{"formula": "SnCoSc2Ge", "sg": "C2/m", "xc": "PBEsol", "volume of the conventional unit cell [Å³]": 361.4, "number of formula units Z": 4, "volume per atom [Å³]": 18.07}
{"formula": "AgCuSe4O10", "sg": "P-1", "xc": "MACE-MPA-0+D3(BJ) (machine-learned potential)", "unit-cell volume [Å³]": 240.1, "number of formula units Z": 1, "volume per atom [Å³]": 15.01}
{"formula": "PbBaTe2", "sg": "R-3m", "xc": "r2SCAN+rVV10", "volume of the unit cell (hexagonal axes, Z = 3) [Å³]": 465.5, "volume per atom [Å³]": 38.79}
{"formula": "eskolaite (Cr2O3)", "xc": "r2SCAN", "cell volume (hexagonal axes) [Å³]": 290.5, "number of atoms in the cell": 30}
{"formula": "geikielite (TiMgO3)", "xc": "HSE06", "cell volume V (hexagonal axes, 30 atoms) [Å³]": 305.4}
{"formula": "Ag5Y", "sg": "F-43m", "xc": "BLYP", "conventional cell volume [Å³]": 509.2, "number of formula units Z": 4}
{"formula": "GaZn2AuBa", "sg": "I4mm", "xc": "MACE-MPA-0 (machine-learned potential)", "unit cell volume (10 atoms) [Å³]": 231.3}
{"formula": "AlCa", "sg": "Cmcm", "xc": "PBEsol", "cell volume V [Å³]": 208.5, "number of formula units Z": 4}
{"formula": "ZnCdS2", "sg": "P-4m2", "xc": "MACE-MPA-0 (machine-learned potential)", "unit cell volume [Å³]": 92.15, "number of formula units Z": 1}
{"formula": "Zr2SrBaO6", "sg": "P4/mmm", "xc": "MACE-MPA-0 (machine-learned potential)", "unit cell volume [Å³]": 151.0, "number of formula units Z": 1}
{"formula": "BiYO4", "sg": "C2/c", "xc": "r2SCAN+D3(BJ)", "conventional cell volume [Å³]": 313.3, "number of atoms in the cell": 24, "volume per atom [Å³]": 13.06}
{"formula": "GaIn4As2Sb3", "sg": "I-4m2", "xc": "r2SCAN", "conventional cell volume [Å³]": 623.7, "number of formula units Z": 2, "volume per atom [Å³]": 31.19}